Computed values

formula  symmetry  method  remark  magnetic moment per atom [μB/atom]
AgLuPbS₃  Cmc2₁  rev-vdW-DF2  -  0.00
Nb₂O₆Th  C2/m  r2SCAN meta-GGA  -  0.00
FeO₅Sr₃  P4/mmm  r2SCAN meta-GGA  the magnetic order is undecided  0.42
RaPb4WO8  P-4n2  r2SCAN meta-GGA  -  0.00
Cu₂S₇Sc₆  R3̄  DFT (PBE)  -  0.00
Cs₂H₂Li₂O₄  Immm  r2SCAN meta-GGA  -  0.00
B₂BaF₂O₃  P31m  DFT (PBE)  -  0.00
Br₄Cs₂I₂Pd  I4/mmm  HSEsol  -  0.00